{"compound": "SrRhAsO6", "space_group": "No. 149", "method": "DFT (r2SCAN)", "elastic tensor component C11 [GPa]": 246, "elastic tensor component C12 [GPa]": 124, "elastic tensor component C13 [GPa]": 59.8, "elastic tensor component C33 [GPa]": 126, "elastic tensor component C44 [GPa]": 42.3, "elastic tensor component C15 [GPa]": 19.2}
{"compound": "K3Sc3TiS8", "space_group": "No. 166", "method": "DFT (r2SCAN)", "formation energy from the elements [eV per atom]": -1.93}
{"compound": "PdNiCu2", "space_group": "R-3m", "system": "(11-20) surface, 5.2 Å film", "method": "SevenNet-l3i5 (machine-learned potential)", "surface formation energy [J m⁻²]": 1.68}
{"compound": "TbCuB5O10", "space_group": "No. 72", "system": "at 300 K", "method": "DFT (r2SCAN)", "cubic anharmonic force as a percentage of the harmonic force at classical thermal displacements": 13, "percent 4-phonon contribution to τ⁻¹ of heat-carrying phonons": 14, "coherences' conductivity κC as a percentage of total lattice thermal conductivity": 13}
{"compound": "amorphous 33.3La2O3·66.7TiO2", "method": "r2SCAN+rVV10", "remark": "a learned potential made the glass", "minimum thermal conductivity at 300 K (Cahill-Pohl model) [W/m-K]": 0.89, "high-temperature amorphous limit of thermal conductivity (Cahill–Pohl) [W/m-K]": 0.99, "longitudinal sound velocity [km/s]": 5.12, "transverse acoustic velocity [km/s]": 2.60}
{"compound": "NASICON-type KSn2(PO4)3", "system": "electron transport", "method": "r2SCAN + spin-orbit coupling", "thermoelectric power (TEP) at 300 K with doping of 1e+18 per cubic centimetre [uV/K]": -413, "thermoelectric power (TEP) at 300 K with doping of 1e+19 per cubic centimetre [uV/K]": -222, "thermoelectric power (TEP) at 300 K with doping of 1e+20 per cubic centimetre [uV/K]": -74}
{"compound": "MoReSi3", "space_group": "No. 107", "method": "DFT (r2SCAN)", "mass density [g/cm³]": 9.19, "decomposition energy (negative if stable) [meV atom⁻¹]": 149, "E_coh [eV per atom]": 5.72, "N(EF) [per eV per atom]": 0.40}
{"compound": "Sc2Ir5Sb", "space_group": "Pbam", "method": "DFT (r2SCAN)", "DOS(EF) (with SOC) [per eV per atom]": 0.47}
{"compound": "SrCaAg2Cl6", "space_group": "R3", "method": "r2SCAN+rVV10", "energy above the convex hull [meV atom⁻¹]": 46, "E_coh [eV per atom]": 3.78, "mass density [g/cm³]": 3.51}
{"compound": "Ge2ON2", "space_group": "No. 44", "system": "at 600 K", "method": "DFT (r2SCAN)", "median phonon MFP for thermal transport [nm]": 51, "median group velocity vg of the heat carriers [km/s]": 3.9, "median lifetime of heat-carrying phonons [ps]": 12}
{"compound": "La2Ru5Ga9", "space_group": "No. 139", "method": "DFT (r2SCAN)", "ħω_p,a [eV]": 2.4, "ωp (E ∥ c) [eV]": 2.0}
{"compound": "CaTiAs2", "space_group": "No. 166", "method": "DFT (r2SCAN)", "formation energy from the elements [eV per atom]": -1.19}
{"compound": "NbNi2Mg", "space_group": "No. 123", "method": "DFT-PBEsol", "cell volume per atom [Å³ per atom]": 14.7}
{"compound": "Sc2ZrNbN4", "space_group": "No. 166", "method": "DFT (r2SCAN)", "cell volume per atom [Å³ per atom]": 11.3}
{"compound": "KZn4P3 (11-20)", "space_group": "No. 166", "system": "6.0 Å film", "method": "DFT-PBEsol", "surface formation energy [J m⁻²]": 0.61}
{"compound": "Ti2CrPd", "space_group": "No. 123", "method": "DFT (r2SCAN)", "Ti local moment [Bohr magnetons]": -0.37, "Cr local moment [Bohr magnetons]": 1.22}